DFT results

crystal	symmetry	case	functional	maximum host-atom displacement [Å]
Sr3LaPd4	P4/mmm	neutral Sr self-interstitial, 32 atoms per supercell	DFT-r2SCAN	1.390
CsMnBiCl6	P312	neutral Cl self-interstitial, 27 atoms per supercell	DFT-r2SCAN	1.073
Li7NbO6	R3	neutral Nb self-interstitial, 28 atoms per supercell	DFT-r2SCAN	0.589
Cs3RbBr4	I4/mmm	neutral Rb interstitial, 32-atom cell	DFT-r2SCAN	0.515
CaPtGa	P-6m2	neutral interstitial B atom, 36 atoms per supercell	DFT-r2SCAN	0.513
Ca2Au3Ga4Al	P-4m2	neutral O interstitial, 30-atom cell	DFT-r2SCAN	0.351
LaSc3Zn4	P4/mmm	neutral Sc vacancy (site 2 of 3), 32-atom cell	DFT-r2SCAN	0.248